## thortveitite (scandium pyrosilicate) (C2/m), (010) slab, top layer Sc, then 2 O
r²SCAN results
surface energy: 1.5 J/m2